## V3SnO8 (space group P2), neutral O-site vacancy (site 3 of 4), 24-site supercell, all Δμ = 0 relative to the elemental phases
GGA-PBEsol results
E_f: 4.45 eV

## BiInTe (space group Pnma)
r²SCAN+rVV10 results
elastic stiffness C44: 21.8 GPa
elastic stiffness C55: 18.9 GPa
elastic stiffness C66: 20.9 GPa

## CaVSbO6 (space group P-31c)
r²SCAN results
O 2p orbital occupancy per atom: 5.0
band center ε_2p − E_VBM of occupied O states: -1.93 eV

## C8H8I2NO2Rh (space group P-1)
r²SCAN+rVV10 results
mean N Bader volume: 10.4 Å^3
mean H Bader volume: 6.2 Å^3
mean Rh Bader volume: 20.5 Å^3
mean C Bader volume: 10.6 Å^3
mean O Bader volume: 21.1 Å^3
mean I Bader volume: 49.3 Å^3

## Zn3Al4 (space group C2/m)
r²SCAN results
volume-normalized absorption cross section of a small nanosphere in water (400–700 nm): 3.3 μm²/μm³
volume-normalized absorption cross section of a small nanosphere in water (700–1350 nm): 0.94 μm²/μm³

## Sr2PaCl8 (space group C2/m)
r²SCAN+rVV10 results
electron mass 25° off the [101] direction: 5.7 m0
electron m* (∥ b): 11 m0
electron mass 15° off the [10−1] direction: 20 m0

## Ca3MgAu3 (space group Cmcm)
r²SCAN results
absorptive part of the interband relative permittivity at 0.5 eV: 112
absorptive part of the interband relative permittivity at 0.75 eV: 53
absorptive part of the interband relative permittivity at 1 eV: 31
absorptive part of the interband relative permittivity at 1.25 eV: 18
absorptive part of the interband relative permittivity at 1.5 eV: 13
absorptive part of the interband relative permittivity at 2 eV: 9.0

## CoRuAsO6 (space group P-31c)
r²SCAN+U results
G: 78.1 GPa
Young's modulus (Y): 201 GPa
lateral contraction ratio ν: 0.29
ρ: 5.89 g cm⁻³
inverse volume compressibility: 145 GPa
universal anisotropy: 0.65